Compound	Symmetry	Theory	Result
Mo2C	P-3m1	WC	near-Fermi-level density of states (DOS, window half-width ≈ 0.4 eV) 0.553 states/eV per atom
AuNi4	Immm	HSE06 hybrid DFT	near-Fermi-level density of states (DOS, window half-width ≈ 0.4 eV) 0.305 states/eV per atom; spin polarisation in the vicinity of the Fermi level -27.77 %; largest atomic spin magnetic moment 0.912 Bohr magnetons